DFT results

HSE06 run on HfAu4Si [Cmmm] finished: volume of the unit cell = 213.3 Å³, number of atoms in the cell = 12, volume per atom = 17.78 Å³
r²SCAN run on Nb4W2Mo3 [P-3m1] finished: volume of the unit cell = 149.7 Å³, number of atoms in the cell = 9